Simulation summary

MS2 predicts that hexagonal LiBeP (P-6m2, hexagonal) has a volume of the conventional unit cell (Z = 1) of 37.49 Å³. EAM (force field) predicts that cubic Mo3Pd (Pm-3m, cubic) has a volume of the conventional unit cell of 68.36 Å³, a number of atoms in the cell of 4 and a volume per atom of 17.09 Å³. PET-OMat-S (machine-learned potential) predicts that tetragonal CuFe4Pd2Ni (P4/mmm, tetragonal) has a volume of the conventional unit cell (8 atoms) of 101.6 Å³. rVV10 predicts that ZrReS4 (Cm) has a volume of the conventional unit cell (12 atoms) of 240.7 Å³.